First-principles data

formula	symmetry	case	theory	remark	result	lab value
Sc2OsRh	Fm-3m	-	r2SCAN	-	density of states at the Fermi energy including spin-orbit interaction 0.50 per eV per atom; cohesive energy with SOC 5.99 eV atom⁻¹	-
amorphous Zn64Sn31In5 oxide	-	-	r2SCAN+rVV10	a learned potential made the glass	harmonic vibrational heat capacity per unit mass at 100 K 0.199 J g⁻¹ K⁻¹; harmonic vibrational heat capacity per unit mass at 150 K 0.286 J g⁻¹ K⁻¹; harmonic vibrational heat capacity per unit mass at 200 K 0.352 J g⁻¹ K⁻¹; harmonic vibrational heat capacity per unit mass at 250 K 0.400 J g⁻¹ K⁻¹; harmonic vibrational heat capacity per unit mass at room temperature 0.434 J g⁻¹ K⁻¹; harmonic vibrational heat capacity per unit mass at 400 K 0.477 J g⁻¹ K⁻¹	-
C12H11BrO4S	P-1, triclinic	-	r2SCAN+rVV10	-	ΔE(VB1–VB2) 0.18 eV	-
Mg2CuAuAs2	Pm, monoclinic	-	r2SCAN	-	density of states at the Fermi energy including spin-orbit interaction 0.03 per eV per atom	-
gallium(I) oxide	P-3m1, trigonal	-	r2SCAN	-	theoretical density 5.46 g/cm3; energy relative to the most stable decomposition products 541 meV/atom; cohesive energy per atom 3.48 eV atom⁻¹; DOS(E_F) 0.16 per eV per atom	Ga2O (phase not stated): density = 4.77 g/cm³
B2 thallous bromide	-	-	B3LYP	-	highest Γ phonon frequency (with NAC) 96.9 cm-1; longitudinal-optical (LO) phonon frequency at the Brillouin zone center 96.9 cm-1	zone-centre LO phonon = 101 cm⁻¹ (infrared reflectivity oscillator fit)
Ba2ZnGa3	Fmmm	-	r2SCAN	-	ε_2^inter(3 eV) 9.5; ε_2^inter(5 eV) 6.5	-
NiAs-type titanium(II) selenide	P6_3/mmc, hexagonal	+2% (11-20) biaxial strain, out-of-plane dimension fixed	PET-MAD-S 1.6 (machine-learned potential)	-	wavenumber of the lowest-lying optical phonon at the Brillouin zone centre (negative if imaginary) 161.5 cm-1	-
Ni6GaAs	P4/mmm, tetragonal	-	r2SCAN	-	average Bader charge of Ni -0.05 e; average Bader charge of Ga 0.45 e; average Bader charge of As -0.12 e	-
Ti3Nb3Pt2	R32, rhombohedral	-	r2SCAN	-	DOS near E_F (about ±0.2 eV) 0.571 states/eV per atom	-
ordered PtS1.6Se0.4	P-3m1, trigonal	uniaxially strained by +1% along [1-100]	r2SCAN+D3(BJ)	-	strain energy per atom 0.945 meV/atom; uniaxial stress (+ tensile, − compressive) 1.579 GPa	-
NaB3H8	Pmmn	-	HSE06	-	calculated 1L band gap 6.99 eV	-
Hf2VAu	P4/nmm, tetragonal	-	r2SCAN	-	theoretical density 13.53 g/cm3; energy relative to the most stable decomposition products 28 meV/atom; cohesive energy per atom 5.52 eV atom⁻¹; DOS(E_F) 0.61 per eV per atom	-
Cd2NiF6	P4_2/mnm, tetragonal	-	r2SCAN+U	-	mean atomic spin moment of nickel including its induced spin density 2 Bohr magnetons	-
UNiIr2	P4/mmm	-	time-dependent r2SCAN	-	position of the main maximum of −Im(1/ε) in TD-DFT 32.8 eV	-
PdCrTeO6	P42nm	-	r2SCAN	-	theoretical density 6.45 g/cm3	-
Cs2KPa2O7	I4/mmm	-	r2SCAN	-	average Bader charge of Cs 0.85 e; average Bader charge of K 0.86 e; average Bader charge of Pa 2.94 e; average Bader charge of O -1.21 e	-
K2TlF3	C2/m, monoclinic	-	r2SCAN	-	ΔE(VB1–VB2) 0.40 eV	-
Pb2ZnSSe2	Imm2, orthorhombic	-	TM	-	E_f -0.47 eV atom⁻¹	-
ScInTe3	Cmc2_1, orthorhombic	magnesium-on-scandium substitution	HSE06	-	ε(0/−1) − E_v 0.03 eV; E_c − ε(0/−1) 1.13 eV	-
Cs2FeTe2	Ibam, orthorhombic	-	r2SCAN+rVV10	-	principal EFG component V_zz at the Te site -9.56 ×10²¹ V/m²; EFG asymmetry parameter η at the Te site 0.39	-
Sr2AlH7	C2/c, monoclinic	-	r2SCAN	-	effective electron mass in the b direction 0.87 m₀; electron effective mass at 6° from [10−1] 1.1 m₀; electron effective mass at 26° from [101] 1.6 m₀	-
bcc Na(110)/tetragonal Li2CN2(101)	-	-	r2SCAN+rVV10	-	minimum interfacial distance 2.64 Å; dipole potential step across the interface 1.14 eV	-
Mg2In2SeS4	P-3m1, trigonal	-	r2SCAN+rVV10	-	B/G 2.11; longitudinal sound velocity 4.23 km s⁻¹; sound velocity v_T (shear mode) 2.28 km s⁻¹; average sound speed v_avg 2.54 km s⁻¹; θ_Debye 266 K; minimum phonon thermal conductivity 0.61 W/m-K	-
LiHgPO4	I-4, tetragonal	-	r2SCAN shifted to the HSE06 gap	-	E_onset (direct absorption, α = 1/μm) 4.50 eV; calculated onset–gap separation (E_onset − E_gap) 0.81 eV; E_onset (direct absorption, α = 10/μm) 5.00 eV; direct absorption coefficient at 589 nm 0.00 per μm; ideal solar cell efficiency η (thickness L = 0.5 μm, direct absorption) 0.0 %	-
Sr2Pd4CuSn3	P-4m2, tetragonal	-	r2SCAN	-	elastic shear modulus 15.8 GPa; Young's modulus (Y) 44.7 GPa; ν 0.41; theoretical density 7.63 g/cm3; incompressibility K 81.6 GPa; universal elastic anisotropy index 0.82	-
CoAl(110)/Ta2C(01−12) interface	-	-	r2SCAN+rVV10	-	interface separation energy 3.47 J m⁻²; work of adhesion (capped at twice the metal surface energy) 3.47 J m⁻²; contact angle 73 degrees; interface distance d_int 1.96 Å	-
Tl3Bi(AsO4)2	P-3m1, trigonal	-	r2SCAN shifted to the HSE06 gap	-	refractive index at 589 nm (E ⊥ c) 2.16; refractive index at 589 nm for light polarized along c 2.22	-
Rb2U2Se5	Cmce, orthorhombic	-	r2SCAN+rVV10	-	distance to the convex hull 0.0 meV/atom; cohesive energy per atom 4.59 eV atom⁻¹; theoretical density 6.60 g/cm3	-
TlSmS2	R-3m	-	r2SCAN+rVV10	-	298 K rms displacement ⟨u_c²⟩^(1/2) of thallium atoms 0.151 Å; rms displacement of Tl perpendicular to c at 298 K 0.147 Å; 298 K rms displacement ⟨u_c²⟩^(1/2) of samarium atoms 0.104 Å; rms displacement of Sm perpendicular to c at 298 K 0.083 Å; 298 K rms displacement ⟨u_c²⟩^(1/2) of sulfur atoms 0.100 Å; rms displacement of S perpendicular to c at 298 K 0.096 Å	-
PaPdGeH	P3m1, trigonal	-	r2SCAN	-	Pd–H nearest-neighbor distance 1.77 Å; Pa–H nearest-neighbor distance 2.45 Å; Pd–Ge nearest-neighbor distance 2.49 Å	-
Mo9O26	P2/c	-	r2SCAN+U	-	VB effective density of states at room temperature 4.8e+19 cm⁻³; ΔE to next VB (same spin) 0.75 eV; absolute energy difference between the majority- and minority-spin VBMs 0.27 eV	-